Mobile electrons in trigonal BiSiTe₃ (#162) was studied in HSE06 + SOC, where its 600 K Seebeck coefficient when doped to 1e+18 carriers per cubic centimeter equals -315 uV/K, its 600 K Seebeck coefficient when doped to 1e+19 carriers per cubic centimeter equals -188 uV/K and its 600 K Seebeck coefficient when doped to 1e+20 carriers per cubic centimeter equals -90 uV/K.

Hole carriers in cubic AgIn₅S₈ was studied in r2SCAN + SOC (remark: The undoped crystal's own electrons and holes change the coefficient by 10 μV/K or more up to 10¹⁹ per cm³ at 600 K and up to 10²⁰ at 900 K, and the second set's often at heavier doping and lower temperature too. Those values, of which some even have their sign reversed, hang on the gap, and on giving electrons and holes the same relaxation time. r2SCAN usually makes a gap too narrow. HSE06 gives these bands a gap of 0.95 eV), where its 600 K Seebeck coefficient when doped to 1e+18 carriers per cubic centimeter equals -204 uV/K, its 600 K Seebeck coefficient when doped to 1e+19 carriers per cubic centimeter equals 416 uV/K, its 600 K Seebeck coefficient when doped to 1e+20 carriers per cubic centimeter equals 398 uV/K and its 600 K Seebeck coefficient when doped to 1e+21 carriers per cubic centimeter equals 200 uV/K.